Formula, Symmetry, Case, Functional, Remark, Result
Nb3Ir on ZnO(10-10), -, -, r2SCAN with HSE06 band edges, this method failed its lab check, n-SBH -0.14 eV; p-SBH 2.64 eV
B1 O20 P5 Sr6, I-4c2, temperature: 300 K, r²SCAN, -, phonon frequency below which 50% of the heat is carried 46 cm-1; phonon frequency below which 90% of the heat is carried 390 cm-1
Sc4PdZnGa2, -, "(11-20) film, about 9 Å thick ({110} on the underlying cubic axes)", HSE06, -, theoretical energy band gap 0.0 eV
Cu2 Rh1 Zn6, C2/m, -, r²SCAN, -, resistivity–mean free path product along the worst axis 14.0 ×10⁻¹⁶ Ω m²
Gd3NiGa5, P-62m, -, r²SCAN, -, Fermi-level density of states 0.25 per eV per atom
Ca1 Ni2 P2 Pa1, P-3m1, -, r²SCAN, -, interband ε2 averaged over 800–2500 nm 17
Co3 O8 Zn2, P6₃mc, neutral oxygen vacancy (V_O), r²SCAN, -, change in net magnetic moment per vacancy 0.00 μB
MoAl4, I4/m, -, HSE06, without LO-TO splitting, highest optical phonon frequency at Γ 388 cm-1
B4 Mn1 Nb1 Ta1, Imm2, -, r²SCAN, -, modulus of the niobium nuclear quadrupole coupling e²Qq/h 29.8 MHz; position of the highest-frequency peak in the niobium NQR spectrum 4.90 MHz; electric field gradient Vzz at Mn -2.01 ×10²¹ V/m²; EFG asymmetry parameter η at the Mn site 0.40; modulus of the manganese nuclear quadrupole coupling e²Qq/h 16.0 MHz; position of the highest-frequency peak in the manganese NQR spectrum 4.67 MHz
Na2YAcF8, I-4m2, -, r²SCAN, -, energy above the hull (EAH) 52 meV/atom; E_coh 5.37 eV per atom; ρ 4.86 g cm⁻³; formation energy per atom including spin-orbit coupling -3.970 eV per atom
BaSrAg2Te2F2, P4mm, "Ba vacancy, in the growth that favours it most", r2SCAN with HSE06 band edges, further charges may be stable, formation energy (EF = Eg/2) -0.15 eV
Ge1 Rh1 Y1(1 1 0), Pnma, 3.6 Å thick film, r²SCAN, -, work function 3.2 eV
Ag2 Ca1 Cr1 F8, P2/m, -, r2SCAN+U, -, shear modulus 14.5 GPa; Young's modulus 37.6 GPa; Poisson's ratio 0.30; ρ 4.48 g cm⁻³; incompressibility K 18.5 GPa; universal anisotropy factor AU 7.4
C5H15NO7P2, P-1, -, r2SCAN+rVV10, -, second-order elastic constant C44 13.8 GPa; second-order elastic constant C55 7.5 GPa; second-order elastic constant C66 8.8 GPa; second-order elastic constant C14 -3.5 GPa; second-order elastic constant C15 3.3 GPa; second-order elastic constant C16 1.6 GPa
Ga7 Zn5, C2/m, -, r²SCAN, -, ΔEf 0.1 eV per atom
F10 Mg3 Rb4, I4/mmm, -, r²SCAN, -, DOS effective mass md* of the conduction band 0.70 m₀; conduction band effective density of states Nc at 300 K 1.5e+19 cm⁻³; CB1–CB2 separation 0.89 eV; effective hole mass 13 m₀; DOS effective mass m*_DOS (holes) 12 m₀; effective density of states for holes at T = 300 K 1.1e+21 cm⁻³
Ti4NbIr3, Pmmm, -, r²SCAN, "metallic, and in good metals electrons carry most of the heat", Pugh's ductility index (B/G) 2.62; P-wave velocity VP 5.22 km/s; shear-wave speed cs 2.62 km/s; Debye-averaged speed of sound 2.94 km/s; Debye temperature θD 353 K; glass limit of κ_lat 0.95 W/(m K)
Au1 Cu2 Mg1, Pmmn, -, r²SCAN, -, modulus of the copper nuclear quadrupole coupling e²Qq/h 5.08 MHz; position of the highest-frequency peak in the copper NQR spectrum 2.86 MHz
H1 O8 P2 Rb1 Zn2, P-1, temperature: 300 K, r²SCAN, -, isochoric volumetric heat capacity 1.83 MJ/(m³ K)
Na5Au3Hf4O12, Cmcm, -, r²SCAN, -, ΔEf -2.5 eV per atom
Al1 Fe1 Ni1 Ta1, F-43m, -, r²SCAN, -, avg. Bader vol. (Ta) 14.1 Å^3; avg. Bader vol. (Fe) 16.0 Å^3; avg. Bader vol. (Ni) 15.5 Å^3; avg. Bader vol. (Al) 7.1 Å^3
Ca2 Ga4 Mg1 Pt3, P-4m2, -, r²SCAN, "metallic, and in good metals electrons carry most of the heat", Pugh's ductility index (B/G) 4.31; P-wave velocity VP 3.85 km/s; shear-wave speed cs 1.62 km/s; Debye-averaged speed of sound 1.83 km/s; Debye temperature θD 203 K; glass limit of κ_lat 0.55 W/(m K)
Au2 Ba1 Ga1 Ge1, Cmme, "tin-on-gallium substitution (Sn_Ga), 1 in every 6 substituted", WC, doubtful: it includes the strain energy of another functional's geometry, substitution energy E_sub 0.0 eV
La1 Rb2 S4 Sc1, P-3m1, at the lattice parameters of Rb₂YScS₄, HSE06+BSE, doubtful, binding energy of the first direct exciton 0.472 eV; energy of the lowest optically active exciton 2.737 eV; BSE refractive index at 589 nm 2.619